DFT results

## Na₂MgRh₂O₆ (space group C2/m, #12)
r2SCAN meta-GGA results
calculated band gap: 0.00 eV

## KCdSbCl6 (space group P312)
HSE06 hybrid DFT results
calculated band gap: 4.27 eV

## L12 MnNi₃ (space group Pm3̄m, #221), -2% uniaxial deformation along [110]
HSE06 hybrid DFT results
calculated band gap: 0.00 eV
expt.: unstrained MnNi3 (ordered fcc, Pm-3m): band gap 0 eV (metallic, no gap)

## Hf₄C₃ (112̄0) (space group R3̄m, #166), thickness t = 4.9 Å
HSE06 hybrid DFT results
calculated band gap: 0.00 eV

## TlAg2GaS4 (space group I-4)
HSE06 hybrid DFT results
calculated band gap: 1.17 eV

## Sr₂SnGeN (space group P2₁/m, #11)
HSE06 hybrid DFT results
calculated band gap: 0.00 eV

## NaCa₂ReO₆ (space group P2₁/c, #14)
HSE06 hybrid DFT results
calculated band gap: 3.62 eV

## ordered Lu₂CS₀.₅Se₀.₅ (space group P6̄m2, #187), constrained to the Sc₄C₂SSe lattice
HSE12 results
calculated band gap: 0.00 eV

## Sr₂PtSn (space group P2₁/m, #11)
HSE06 hybrid DFT results
calculated band gap: 0.00 eV

## Y₅P (space group R3̄m, #166)
DFT-LDA results
calculated band gap: 0.00 eV

## RbKZnSe (space group F-43m)
AM05 results
calculated band gap: 1.81 eV

## BaTi₄N₄ (space group P4̄2m, #111)
r2SCAN meta-GGA results
calculated band gap: 0.00 eV

## RbPt₃ (space group Pmmn, #59)
r2SCAN meta-GGA results
calculated band gap: 0.00 eV

## Sc₃VO₄Br₄ (space group Fmm2, #42), at a pressure of 1.5 GPa
DD-RSH-CAM results
calculated band gap: 4.85 eV

## LiLuTe₂ (112̄0) (space group R3̄m, #166), thickness t = 6.3 Å
DFT (PBEsol) results
calculated band gap: 0.68 eV

## Sb₂Si₂O₇ (space group P1̄, #2)
HSE06 hybrid DFT results
calculated band gap: 5.04 eV

## Sr₂Bi₂S₅ (space group P3̄m1, #164)
HSE06 hybrid DFT results
calculated band gap: 1.98 eV

## Ag₇Al (space group Fmmm, #69), sheared by +1.5% between the [010] and [100] axes
HSE06 hybrid DFT results
calculated band gap: 0.00 eV

## C30H28N2NiS4 (space group P-1)
HSE06 hybrid DFT results
calculated band gap: 3.61 eV

## TiMnCoGe (space group F4̄3m, #216)
HSE06 hybrid DFT results
calculated band gap: 1.21 eV

## Ra3Mn2RuO9 (space group R3m)
HSE06 hybrid DFT results
calculated band gap: 1.80 eV

## Y₃FeSn₃ (space group C2/m, #12)
r2SCAN meta-GGA results
calculated band gap: 0.00 eV

## Ti₂AgAl₃ (space group Cmmm, #65), (010) in-plane biaxial strain of -0.75%
HSE06 hybrid DFT results
calculated band gap: 0.00 eV

## NbPdGe (space group P6₃mc, #186)
r2SCAN meta-GGA results
calculated band gap: 0.00 eV

## K₂SrPaS₄ (space group P2/m, #10)
r²SCAN+rVV10 results
calculated band gap: 0.64 eV

## Li2InAlSe4 (space group I-4)
vdW-DF2 results
calculated band gap: 1.73 eV

## GaAs₅ (space group Pna2₁, #33)
TASK results
calculated band gap: 0.89 eV

## C₁₀H₁₃NO₅Rh (space group P1̄, #2)
HSE06 hybrid DFT results
calculated band gap: 3.75 eV

## WMo₂O₆ (space group P4₂/mnm, #136)
HSE06 hybrid DFT results
calculated band gap: 0.17 eV

## Tl3Cd2VF9 (space group P-3m1)
HSE06 hybrid DFT results
calculated band gap: 1.45 eV

## rock-salt BaO (space group Fm-3m), at 2 GPa
PBEsol+SOC results
calculated band gap: 1.80 eV
expt.: BaO (cubic, Fm-3m) at ambient pressure: band gap 3.8 eV (300 K)

## yttrium pentaphosphide (space group P2₁/m, #11)
HSE06 hybrid DFT results
calculated band gap: 0.68 eV